Calculated properties

| compound | symmetry | method | result |
|---|---|---|---|
| Ag3 Al1 | I4/mmm | DFT-PBEsol | unit cell volume (Z = 2) 129.6 Å³ |
| Rh6 Sb1 V1 | P4/mmm | DFT-PBEsol | unit-cell volume 113.4 Å³; number of formula units Z 1 |
| Zn4P6N12Te | I-43m | DFT-r2SCAN | unit cell volume (Z = 2) 571.8 Å³ |
| Br7 Ca2 Rb3 | I4/mmm | r²SCAN+rVV10 | unit cell volume 884.9 Å³; number of formula units Z 2 |
| Rb4 Se1 Te1 | R-3m | DFT-r2SCAN | volume of the unit cell (hexagonal axes) 858.7 Å³; number of atoms in the cell 18; volume per atom 47.70 Å³ |
| Cd1 Mg2 Se3 | Cmc2₁ | DFT-r2SCAN | unit-cell volume (Z = 4) 648.2 Å³; volume per atom 27.01 Å³ |
| Cs1 N2 Nb1 | Fd-3m | DFT-r2SCAN | conventional cell volume (32 atoms) 704.3 Å³ |
| Al1 Mo1 Ni1 Ta1 | F-43m | EAM (force field) | unit-cell volume 250.9 Å³; number of atoms in the cell 16 |